Computed values

Q: What does r²SCAN+U give for Rh2O3(II)-type diiron trioxide?
A: The upper limit of the phonon spectrum is 671 cm⁻¹, the mean phonon frequency is 359 cm⁻¹, the Debye temperature from the mean phonon frequency is 689 K, the maximum phonon gap width Δω_max is 0 cm⁻¹, the energy of zero-point lattice vibrations is 66.8 meV/atom and the cv at 298 K is 0.601 J/(g K).
As measured, Fe2O3 (R-3c) has a Debye temperature of 660 K (calorimetric, low-temperature limit).

Task: estimate the r²SCAN+rVV10 result for BaSrAuP (F-43m, no. 216).
Answer: upper limit of the phonon spectrum 221 cm⁻¹, maximum ωLO(Γ) 221 cm⁻¹, mean phonon frequency 100 cm⁻¹, Debye temperature from the mean phonon frequency 193 K, maximum phonon gap width Δω_max 10 cm⁻¹ and energy of zero-point lattice vibrations 18.7 meV/atom